Computed values

1. KCrO2 (space group R-3m), at 600 K: r2SCAN+U 100 × F$_{cubic}$/F$_{harmonic}$ at classical thermal displacements 21, four-phonon scattering as a percentage of all scattering of heat-carrying phonons 14, coherence contribution to lattice thermal conductivity in percent 2
2. rhombohedral VMgO$_{2}$ (space group R$\bar{3}$m), calculated at 300 K: r2SCAN+U 100 × F$_{cubic}$/F$_{harmonic}$ at classical thermal displacements 14, four-phonon scattering as a percentage of all scattering of heat-carrying phonons 15, coherence contribution to lattice thermal conductivity in percent 1
3. rhombohedral MoMg$_{3}$O$_{6}$ (space group R3), calculated at 600 K: r2SCAN 100 × F$_{cubic}$/F$_{harmonic}$ at classical thermal displacements 23, four-phonon scattering as a percentage of all scattering of heat-carrying phonons 9, coherence contribution to lattice thermal conductivity in percent 23
4. CaMn2Bi2 (space group P-3m1), at 300 K: r2SCAN+rVV10 100 × F$_{cubic}$/F$_{harmonic}$ at classical thermal displacements 24, four-phonon scattering as a percentage of all scattering of heat-carrying phonons 19, coherence contribution to lattice thermal conductivity in percent 1
5. triclinic Na$_{2}$Se$_{2}$O$_{7}$ (space group P$\bar{1}$), calculated at 300 K: r2SCAN 100 × F$_{cubic}$/F$_{harmonic}$ at classical thermal displacements 17
6. triclinic V$_{2}$P$_{4}$S$_{13}$ (space group P$\bar{1}$), calculated at 300 K: r2SCAN+rVV10 100 × F$_{cubic}$/F$_{harmonic}$ at classical thermal displacements 16, four-phonon scattering as a percentage of all scattering of heat-carrying phonons 16, coherence contribution to lattice thermal conductivity in percent 12
7. orthorhombic Ga$_{2}$CaTe$_{4}$ (space group Cccm), calculated at 600 K: r2SCAN+rVV10 100 × F$_{cubic}$/F$_{harmonic}$ at classical thermal displacements 27, four-phonon scattering as a percentage of all scattering of heat-carrying phonons 14, coherence contribution to lattice thermal conductivity in percent 16
8. barbosalite (Fe$_{3}$P$_{2}$O$_{10}$H$_{2}$), calculated at 300 K: r2SCAN+U 100 × F$_{cubic}$/F$_{harmonic}$ at classical thermal displacements 15, four-phonon scattering as a percentage of all scattering of heat-carrying phonons 16, coherence contribution to lattice thermal conductivity in percent 19
9. tetragonal SnInAgTe$_{4}$ (space group I$\bar{4}$), calculated at 300 K: r2SCAN+rVV10 100 × F$_{cubic}$/F$_{harmonic}$ at classical thermal displacements 21, four-phonon scattering as a percentage of all scattering of heat-carrying phonons 17, coherence contribution to lattice thermal conductivity in percent 2
10. trigonal V$_{2}$SnBaO$_{8}$ (space group P$\bar{3}$), calculated at 300 K: r2SCAN 100 × F$_{cubic}$/F$_{harmonic}$ at classical thermal displacements 15, coherence contribution to lattice thermal conductivity in percent 33
11. tetragonal FeThAsN (space group P4/nmm), calculated at 300 K: r2SCAN 100 × F$_{cubic}$/F$_{harmonic}$ at classical thermal displacements 15, four-phonon scattering as a percentage of all scattering of heat-carrying phonons 14, coherence contribution to lattice thermal conductivity in percent 0.00
12. YbBi2O4I (space group P4/mmm), at 300 K: r2SCAN 100 × F$_{cubic}$/F$_{harmonic}$ at classical thermal displacements 15, four-phonon scattering as a percentage of all scattering of heat-carrying phonons 11, coherence contribution to lattice thermal conductivity in percent 4